* tetragonal WNi15Al4 [#123]: r2SCAN plasma frequency 2.34 eV, rms Fermi velocity 2.35 ×10⁵ m/s, resistivity times mean free path 25.3 ×10⁻¹⁶ Ω m², lowest plasma frequency 1.35 eV, highest plasma frequency 2.71 eV, resistivity times mean free path along best axis 19.2 ×10⁻¹⁶ Ω m²
* Au2PoS [Cm]: r2SCAN+rVV10 plasma frequency 1.89 eV, rms Fermi velocity 4.92 ×10⁵ m/s, resistivity times mean free path 71.3 ×10⁻¹⁶ Ω m², lowest plasma frequency 1.17 eV, highest plasma frequency 2.22 eV, resistivity times mean free path along best axis 53.3 ×10⁻¹⁶ Ω m²
* orthorhombic Nb3Au [#65]: r2SCAN plasma frequency 5.59 eV, rms Fermi velocity 5.46 ×10⁵ m/s, resistivity times mean free path 9.47 ×10⁻¹⁶ Ω m², lowest plasma frequency 4.61 eV, highest plasma frequency 6.22 eV, resistivity times mean free path along best axis 7.09 ×10⁻¹⁶ Ω m²
* orthorhombic MgCu5Al7 [#44]: r2SCAN plasma frequency 5.24 eV, rms Fermi velocity 7.68 ×10⁵ m/s, resistivity times mean free path 14.6 ×10⁻¹⁶ Ω m², lowest plasma frequency 4.94 eV, highest plasma frequency 5.71 eV, resistivity times mean free path along best axis 13.0 ×10⁻¹⁶ Ω m²
* cubic Ni3PtO [#221]: r2SCAN plasma frequency 3.94 eV, rms Fermi velocity 3.32 ×10⁵ m/s, resistivity times mean free path 11.4 ×10⁻¹⁶ Ω m², spin polarisation of current -24 %
* Ca2PdGa [P21/m]: r2SCAN plasma frequency 3.41 eV, rms Fermi velocity 4.78 ×10⁵ m/s, resistivity times mean free path 23.0 ×10⁻¹⁶ Ω m², lowest plasma frequency 1.85 eV, highest plasma frequency 4.93 eV, resistivity times mean free path along best axis 12.2 ×10⁻¹⁶ Ω m²
* tetragonal Rh5Pt4 [#139]: r2SCAN plasma frequency 7.17 eV, rms Fermi velocity 4.11 ×10⁵ m/s, resistivity times mean free path 4.47 ×10⁻¹⁶ Ω m², lowest plasma frequency 7.08 eV, highest plasma frequency 7.35 eV, resistivity times mean free path along best axis 4.19 ×10⁻¹⁶ Ω m²
* hexagonal LaCo6Si4 [#187]: r2SCAN plasma frequency 2.26 eV, rms Fermi velocity 2.52 ×10⁵ m/s, resistivity times mean free path 26.5 ×10⁻¹⁶ Ω m², lowest plasma frequency 1.86 eV, highest plasma frequency 2.89 eV, resistivity times mean free path along best axis 19.5 ×10⁻¹⁶ Ω m²
* orthorhombic Y2Pt3Sn5 [#72]: r2SCAN plasma frequency 2.87 eV, rms Fermi velocity 4.72 ×10⁵ m/s, resistivity times mean free path 30.1 ×10⁻¹⁶ Ω m², lowest plasma frequency 2.38 eV, highest plasma frequency 3.33 eV, resistivity times mean free path along best axis 23.4 ×10⁻¹⁶ Ω m²
* hexagonal NiAl6Si2 [#189]: r2SCAN plasma frequency 5.64 eV, rms Fermi velocity 7.57 ×10⁵ m/s, resistivity times mean free path 13.1 ×10⁻¹⁶ Ω m², lowest plasma frequency 4.71 eV, highest plasma frequency 7.14 eV, resistivity times mean free path along best axis 9.20 ×10⁻¹⁶ Ω m²
* hexagonal Sc3CoAl3Sn2 [#189]: r2SCAN plasma frequency 2.99 eV, rms Fermi velocity 4.52 ×10⁵ m/s, resistivity times mean free path 25.8 ×10⁻¹⁶ Ω m², lowest plasma frequency 2.91 eV, highest plasma frequency 3.03 eV, resistivity times mean free path along best axis 24.7 ×10⁻¹⁶ Ω m²
* tetragonal VRh5Zn4 [#123]: r2SCAN plasma frequency 4.58 eV, rms Fermi velocity 4.41 ×10⁵ m/s, resistivity times mean free path 11.1 ×10⁻¹⁶ Ω m², lowest plasma frequency 3.48 eV, highest plasma frequency 5.04 eV, resistivity times mean free path along best axis 9.16 ×10⁻¹⁶ Ω m²